First-principles data

Hf2Ni2Ir4B (I4/mmm, No. 139) by r²SCAN => Fermi-level DOS projected onto Hf 5d orbitals (per eV per Hf atom) 0.070, Fermi-level DOS projected onto Ni 3d orbitals (per eV per Ni atom) 0.72, Fermi-level DOS projected onto Ir 5d orbitals (per eV per Ir atom) 0.46, Fermi-level DOS projected onto B 2p orbitals (per eV per B atom) 0.069
MnTi3Te6 (R-3, No. 148) by r²SCAN => Fermi-level DOS projected onto Mn 3d orbitals (per eV per Mn atom) 0.21, Fermi-level DOS projected onto Ti 3d orbitals (per eV per Ti atom) 1.26, Fermi-level DOS projected onto Te 5s orbitals (per eV per Te atom) 0.004, Fermi-level DOS projected onto Te 5p orbitals (per eV per Te atom) 0.12
La4ON2 (R-3m, No. 166) by r2SCAN+rVV10 => Fermi-level DOS projected onto La 5d orbitals (per eV per La atom) 0.45, Fermi-level DOS projected onto La 4f orbitals (per eV per La atom) 0.061, Fermi-level DOS projected onto O 2p orbitals (per eV per O atom) 0.023, Fermi-level DOS projected onto N 2p orbitals (per eV per N atom) 0.075
CuNiCo4Se8 (F-43m) by r²SCAN => Fermi-level DOS projected onto Cu 3d orbitals (per eV per Cu atom) 0.21, Fermi-level DOS projected onto Ni 3d orbitals (per eV per Ni atom) 1.32, Fermi-level DOS projected onto Co 3d orbitals (per eV per Co atom) 0.56, Fermi-level DOS projected onto Se 4p orbitals (per eV per Se atom) 0.43
DyPdGe (Pmmn) by r²SCAN => Fermi-level DOS projected onto Dy 5d orbitals (per eV per Dy atom) 0.36, Fermi-level DOS projected onto Pd 4d orbitals (per eV per Pd atom) 0.17, Fermi-level DOS projected onto Ge 4s orbitals (per eV per Ge atom) 0.014, Fermi-level DOS projected onto Ge 4p orbitals (per eV per Ge atom) 0.31
ZrNi6Ge6 (P6/mmm, No. 191) by r²SCAN => Fermi-level DOS projected onto Zr 4d orbitals (per eV per Zr atom) 2.12, Fermi-level DOS projected onto Ni 3d orbitals (per eV per Ni atom) 0.77, Fermi-level DOS projected onto Ge 4s orbitals (per eV per Ge atom) 0.030, Fermi-level DOS projected onto Ge 4p orbitals (per eV per Ge atom) 0.31
Zr2Au3Zn3 (R3m, No. 160) by r²SCAN => Fermi-level DOS projected onto Zr 4d orbitals (per eV per Zr atom) 0.47, Fermi-level DOS projected onto Au 5d orbitals (per eV per Au atom) 0.050, Fermi-level DOS projected onto Zn 3d orbitals (per eV per Zn atom) 0.005
FeCuSb6 (C2/m, No. 12) by r²SCAN => Fermi-level DOS projected onto Fe 3d orbitals (per eV per Fe atom) 0.68, Fermi-level DOS projected onto Cu 3d orbitals (per eV per Cu atom) 0.19, Fermi-level DOS projected onto Sb 5s orbitals (per eV per Sb atom) 0.040, Fermi-level DOS projected onto Sb 5p orbitals (per eV per Sb atom) 0.25